crystal & space group & system & method & remark & result \\
\hline
Rb4IrO4 & C2/m & - & SCAN+rVV10 & - & magnetic moment 0.3 μB per atom \\
ordered Rb$_{1.5}$Na$_{0.5}$AgH$_{3}$ & P$\bar{3}$m1, no. 164 & - & r2SCAN+SOC & - & r2SCAN gap with the coupling 2.18 eV \\
LaLu$_{4}$AgS$_{8}$ & R3m, no. 160 & - & PET-OMat-S (machine-learned potential) & - & lowest optical phonon at the zone centre (negative if imaginary) 41.40 cm⁻¹ \\
HfSi2C3 & P3m1 & - & PET-MAD-S 1.6 (machine-learned potential) & doubtful: it includes the strain energy of another functional's geometry & formation energy 0.5 eV per atom \\
BeSe (110) on a Ge (111) substrate & - & - & r2SCAN+rVV10 with HSE06 band edges & - & valence offset (film less substrate) -1.68 eV; conduction offset (film less substrate) 0.989 eV \\
MoCr$_{5}$AlGa & P$\bar{4}$m2, no. 115 & SL with (m, n) = (2, 2) & r2SCAN meta-GGA & - & density 7.577 g/cm³; mean distance to the nearest neighbour 2.350 Å; lattice constant a 4.616 Å; lattice constant c 9.310 Å; mean distance from Ga to its 12 nearest neighbours 2.590 Å; mean distance from Al to its 12 nearest neighbours 2.587 Å \\
Mn$_{2}$ZnN & Cmcm, no. 63 & u: 6.8, double counting: fixed, bands: pbesol, kelvin: 600 & PBEsol+DMFT at 600 K with U = 6.8 eV and a fixed double counting & - & magnetic ions' share of the states at the poorer edge of the gap by DMFT, taken as 0 if there is no gap or a wide band sets it 0.00 % \\
Sr$_{3}$BiO$_{6}$ & R$\bar{3}$, no. 148 & barium replacing strontium (site 2 of 2), 8.33% Ba-doped & r2SCAN meta-GGA & - & lattice constant a 6.221 Å; lattice constant c 14.80 Å; mean distance from the doped site to its 6 nearest neighbours 2.801 Å; change in volume per atom 0.570 % \\
CeTh$_{3}$Bi$_{4}$ & Cmmm, no. 65 & - & r2SCAN+rVV10 & - & site moments (Ce) 1.09 μB \\
Sr4AlSn3 & Pmm2 & - & r2SCAN meta-GGA & - & resistivity times mean free path along worst axis 473 ×10⁻¹⁶ Ω m² \\
Y$_{3}$NiZn$_{2}$Al$_{3}$ & P$\bar{6}$2m, no. 189 & - & LAK & - & density of states within about 0.2 eV of the Fermi level 0.571 states/eV per atom \\
CrB$_{4}$ (001)/YScO$_{3}$ (110) interface & - & - & r2SCAN+rVV10 with HSE06 band edges & this method failed a lab check: a barrier's change between two metals on one substrate & electron barrier 2.72 eV; hole barrier 3.59 eV \\
EuMgZn & P$\bar{6}$2m, no. 189 & - & r2SCAN meta-GGA & - & magnetic moment 2.6 μB per atom \\
ordered Hf$_{2.5}$Zr$_{2.5}$Ga$_{3}$ & Amm2, no. 38 & - & r2SCAN meta-GGA & - & plasma frequency 2.34 eV; rms Fermi velocity 2.43 ×10⁵ m/s; resistivity times mean free path 23.2 ×10⁻¹⁶ Ω m²; lowest plasma frequency 1.93 eV; highest plasma frequency 2.87 eV; resistivity times mean free path along best axis 16.0 ×10⁻¹⁶ Ω m² \\
Ba2Tl & I4/mmm & - & optB86b-vdW & - & volume 45 Å³ per atom \\
Ba3NiSn2O9 & P-3m1 & - & r2SCAN+U & - & bulk modulus 112 GPa \\